Simulation summary

intermetallic ScMgHf in P4/nmm was studied in DFT-r2SCAN, where its Sc 3d projected DOS at the Fermi level (states/eV per Sc atom) equals 0.79 and its Hf 5d projected DOS at the Fermi level (states/eV per Hf atom) equals 0.81.
LiCa2Pd3 in R-3m was studied in DFT-r2SCAN, where its Ca 3d projected DOS at the Fermi level (states/eV per Ca atom) equals 0.37 and its Pd 4d projected DOS at the Fermi level (states/eV per Pd atom) equals 0.15.
CaLa2Mg2 in Cmcm was studied in DFT-r2SCAN, where its Ca 3d projected DOS at the Fermi level (states/eV per Ca atom) equals 0.67, its La 5d projected DOS at the Fermi level (states/eV per La atom) equals 1.38 and its La 4f projected DOS at the Fermi level (states/eV per La atom) equals 0.13.
Within DFT-r2SCAN, intermetallic Rh2Zn6Ga in C2/m is found to have a Rh 4d projected DOS at the Fermi level (states/eV per Rh atom) of 0.44, a Zn 3d projected DOS at the Fermi level (states/eV per Zn atom) of 0.008, a Ga 4s projected DOS at the Fermi level (states/eV per Ga atom) of 0.069 and a Ga 4p projected DOS at the Fermi level (states/eV per Ga atom) of 0.30.